Calculated properties

Task: estimate the r2SCAN+rVV10 result for monoclinic Sr$_2$AuGaP (strontium gold gallium phosphide) [P2$_1$/m].
Answer: Ga-site V$_{zz}$ 4.36 ×10²¹ V/m², (V$_{xx}$ − V$_{yy}$)/V$_{zz}$ at the Ga site 0.31, magnitude of e²qQ/h at the Ga site 18.0 MHz, highest nuclear quadrupole resonance frequency of gallium 9.17 MHz, P-site V$_{zz}$ 4.84 ×10²¹ V/m² and (V$_{xx}$ − V$_{yy}$)/V$_{zz}$ at the P site 0.23

Q: What does r²SCAN give for orthorhombic intermetallic TaRh$_6$Pt$_5$ [Cmmm]?
A: The Ta-site V$_{zz}$ is -3.01 ×10²¹ V/m², the magnitude of e²qQ/h at the Ta site is 231 MHz and the highest nuclear quadrupole resonance frequency of tantalum is 46.2 MHz.

Task: estimate the r²SCAN result for monoclinic intermetallic Cr$_2$Rh$_3$Ir$_4$ [C2/m].
Answer: Cr-site V$_{zz}$ -1.07 ×10²¹ V/m², (V$_{xx}$ − V$_{yy}$)/V$_{zz}$ at the Cr site 0.47, magnitude of e²qQ/h at the Cr site 3.86 MHz and highest nuclear quadrupole resonance frequency of chromium 2.00 MHz

Task: estimate the r²SCAN result for monoclinic intermetallic Mn$_2$Ga$_2$Sn [C2/m].
Answer: Mn-site V$_{zz}$ 2.09 ×10²¹ V/m², (V$_{xx}$ − V$_{yy}$)/V$_{zz}$ at the Mn site 0.72, magnitude of e²qQ/h at the Mn site 16.6 MHz, highest nuclear quadrupole resonance frequency of manganese 4.62 MHz, Ga-site V$_{zz}$ -9.90 ×10²¹ V/m² and (V$_{xx}$ − V$_{yy}$)/V$_{zz}$ at the Ga site 0.14

Q: What does r²SCAN give for Sc4Pd2AuIn [R-3m]?
A: The Pd-site V$_{zz}$ is 0.60 ×10²¹ V/m², the (V$_{xx}$ − V$_{yy}$)/V$_{zz}$ at the Pd site is 0.00, the magnitude of e²qQ/h at the Pd site is 9.56 MHz, the highest nuclear quadrupole resonance frequency of palladium is 2.87 MHz, the In-site V$_{zz}$ is -3.64 ×10²¹ V/m² and the (V$_{xx}$ − V$_{yy}$)/V$_{zz}$ at the In site is 0.00.

Q: What does r²SCAN give for Fe3S8 [R-3]?
A: The Fe-site V$_{zz}$ is 2.87 ×10²¹ V/m² and the (V$_{xx}$ − V$_{yy}$)/V$_{zz}$ at the Fe site is 0.71.

Q: What does r²SCAN give for Hf6AlSn [P4/mmm]?
A: The Al-site V$_{zz}$ is -0.44 ×10²¹ V/m², the (V$_{xx}$ − V$_{yy}$)/V$_{zz}$ at the Al site is 0.00, the magnitude of e²qQ/h at the Al site is 1.55 MHz, the highest nuclear quadrupole resonance frequency of aluminum is 0.466 MHz, the Sn-site V$_{zz}$ is -0.28 ×10²¹ V/m² and the (V$_{xx}$ − V$_{yy}$)/V$_{zz}$ at the Sn site is 0.00.

Task: estimate the r2SCAN+rVV10 result for monoclinic ordered Rb$_{0.5}$Li$_{0.5}$GeCl$_3$ [C2/c].
Answer: Rb-site V$_{zz}$ -2.85 ×10²¹ V/m², (V$_{xx}$ − V$_{yy}$)/V$_{zz}$ at the Rb site 0.52, magnitude of e²qQ/h at the Rb site 9.21 MHz, highest nuclear quadrupole resonance frequency of rubidium 4.81 MHz, Li-site V$_{zz}$ -0.047 ×10²¹ V/m² and (V$_{xx}$ − V$_{yy}$)/V$_{zz}$ at the Li site 0.80

Q: What does r2SCAN+rVV10 give for triclinic C$_{22}$H$_{22}$Cl$_2$CuN$_2$O$_8$S$_2$ [P$\bar{1}$]?
A: The Cl-site V$_{zz}$ is 1.12 ×10²¹ V/m², the (V$_{xx}$ − V$_{yy}$)/V$_{zz}$ at the Cl site is 0.35, the magnitude of e²qQ/h at the Cl site is 2.22 MHz and the highest nuclear quadrupole resonance frequency of chlorine is 1.13 MHz.

Task: estimate the r²SCAN result for cubic Ta$_4$Ni$_2$N (tantalum nickel nitride) [Fd$\bar{3}$m].
Answer: Ni-site V$_{zz}$ -3.62 ×10²¹ V/m², (V$_{xx}$ − V$_{yy}$)/V$_{zz}$ at the Ni site 0.00, magnitude of e²qQ/h at the Ni site 14.2 MHz, highest nuclear quadrupole resonance frequency of nickel 7.08 MHz, N-site V$_{zz}$ 0.17 ×10²¹ V/m² and (V$_{xx}$ − V$_{yy}$)/V$_{zz}$ at the N site 0.00

Q: What does r2SCAN+rVV10 give for triclinic C$_8$H$_{12}$Br$_4$Se [P$\bar{1}$]?
A: The Se-site V$_{zz}$ is -23.4 ×10²¹ V/m² and the (V$_{xx}$ − V$_{yy}$)/V$_{zz}$ at the Se site is 0.10.

Task: estimate the r²SCAN result for Ti4NbN4 [I4/m].
Answer: Ti-site V$_{zz}$ -0.69 ×10²¹ V/m², (V$_{xx}$ − V$_{yy}$)/V$_{zz}$ at the Ti site 0.17, magnitude of e²qQ/h at the Ti site 4.10 MHz, highest nuclear quadrupole resonance frequency of titanium 0.875 MHz, Nb-site V$_{zz}$ 7.02 ×10²¹ V/m² and (V$_{xx}$ − V$_{yy}$)/V$_{zz}$ at the Nb site 0.00

Task: estimate the r2SCAN+U result for CuCo3(PO4)4 [Pm].
Answer: Cu-site V$_{zz}$ -18.6 ×10²¹ V/m², (V$_{xx}$ − V$_{yy}$)/V$_{zz}$ at the Cu site 0.47, magnitude of e²qQ/h at the Cu site 99.0 MHz and highest nuclear quadrupole resonance frequency of copper 51.3 MHz

Task: estimate the r²SCAN result for orthorhombic RbCa$_2$ReN$_4$ (rubidium calcium rhenium nitride) [Pmn2$_1$].
Answer: Rb-site V$_{zz}$ 3.98 ×10²¹ V/m², (V$_{xx}$ − V$_{yy}$)/V$_{zz}$ at the Rb site 0.07, magnitude of e²qQ/h at the Rb site 12.8 MHz, highest nuclear quadrupole resonance frequency of rubidium 6.42 MHz, Ca-site V$_{zz}$ -3.03 ×10²¹ V/m² and (V$_{xx}$ − V$_{yy}$)/V$_{zz}$ at the Ca site 0.94

Task: estimate the r2SCAN+U result for perovskite MnVO$_3$.
Answer: Mn-site V$_{zz}$ -3.70 ×10²¹ V/m², (V$_{xx}$ − V$_{yy}$)/V$_{zz}$ at the Mn site 0.69, magnitude of e²qQ/h at the Mn site 29.5 MHz, highest nuclear quadrupole resonance frequency of manganese 8.22 MHz, V-site V$_{zz}$ -2.86 ×10²¹ V/m² and (V$_{xx}$ − V$_{yy}$)/V$_{zz}$ at the V site 0.82

Task: estimate the r2SCAN+U result for monoclinic AgCu$_4$F$_8$ (silver copper fluoride) [C2/m].
Answer: Ag-site V$_{zz}$ 2.61 ×10²¹ V/m² and (V$_{xx}$ − V$_{yy}$)/V$_{zz}$ at the Ag site 0.99

Task: estimate the r²SCAN result for triclinic BaCr$_{10}$S$_{16}$ (barium chromium sulfide) [P$\bar{1}$].
Answer: Ba-site V$_{zz}$ -5.45 ×10²¹ V/m², (V$_{xx}$ − V$_{yy}$)/V$_{zz}$ at the Ba site 0.12, magnitude of e²qQ/h at the Ba site 31.1 MHz and highest nuclear quadrupole resonance frequency of barium 15.6 MHz

Q: What does r2SCAN+rVV10 give for tetragonal Ra$_4$PbTe$_5$ (radium lead telluride) [I4/mmm]?
A: The Pb-site V$_{zz}$ is -13.8 ×10²¹ V/m² and the (V$_{xx}$ − V$_{yy}$)/V$_{zz}$ at the Pb site is 0.00.

Task: estimate the r²SCAN result for monoclinic FrS$_2$AtO$_8$ [C2/m].
Answer: At-site V$_{zz}$ -490 ×10²¹ V/m² and (V$_{xx}$ − V$_{yy}$)/V$_{zz}$ at the At site 0.07

Task: estimate the r2SCAN+rVV10 result for monoclinic NaCa$_2$SbCl$_8$ [P2/m].
Answer: Na-site V$_{zz}$ -0.51 ×10²¹ V/m², (V$_{xx}$ − V$_{yy}$)/V$_{zz}$ at the Na site 0.84, magnitude of e²qQ/h at the Na site 1.29 MHz, highest nuclear quadrupole resonance frequency of sodium 0.714 MHz, Ca-site V$_{zz}$ -0.89 ×10²¹ V/m² and (V$_{xx}$ − V$_{yy}$)/V$_{zz}$ at the Ca site 0.36

Q: What does r²SCAN give for tetragonal CaGeSe$_2$ [P4/mmm]?
A: The Ca-site V$_{zz}$ is 0.20 ×10²¹ V/m², the (V$_{xx}$ − V$_{yy}$)/V$_{zz}$ at the Ca site is 0.00, the magnitude of e²qQ/h at the Ca site is 0.200 MHz, the highest nuclear quadrupole resonance frequency of calcium is 0.043 MHz, the Ge-site V$_{zz}$ is 0.55 ×10²¹ V/m² and the (V$_{xx}$ − V$_{yy}$)/V$_{zz}$ at the Ge site is 0.00.

Q: What does r²SCAN give for double perovskite Ba$_2$HoSbO$_6$?
A: The Ba-site V$_{zz}$ is 0.00 ×10²¹ V/m², the Ho-site V$_{zz}$ is 0.00 ×10²¹ V/m², the Sb-site V$_{zz}$ is 0.00 ×10²¹ V/m², the O-site V$_{zz}$ is 6.57 ×10²¹ V/m², the (V$_{xx}$ − V$_{yy}$)/V$_{zz}$ at the O site is 0.00 and the magnitude of e²qQ/h at the O site is 4.07 MHz.

Q: What does r²SCAN give for Yb2CdGe2 [P4/mbm]?
A: The Cd-site V$_{zz}$ is -0.16 ×10²¹ V/m², the (V$_{xx}$ − V$_{yy}$)/V$_{zz}$ at the Cd site is 0.00, the Ge-site V$_{zz}$ is -12.2 ×10²¹ V/m², the (V$_{xx}$ − V$_{yy}$)/V$_{zz}$ at the Ge site is 0.04, the magnitude of e²qQ/h at the Ge site is 58.0 MHz and the highest nuclear quadrupole resonance frequency of germanium is 9.66 MHz.

Q: What does r²SCAN give for orthorhombic LiMgGe (lithium magnesium germanide) [Pmmn]?
A: The Li-site V$_{zz}$ is -0.07 ×10²¹ V/m², the (V$_{xx}$ − V$_{yy}$)/V$_{zz}$ at the Li site is 0.57, the magnitude of e²qQ/h at the Li site is 0.066 MHz, the highest nuclear quadrupole resonance frequency of lithium is 0.035 MHz, the Mg-site V$_{zz}$ is 0.36 ×10²¹ V/m² and the (V$_{xx}$ − V$_{yy}$)/V$_{zz}$ at the Mg site is 0.74.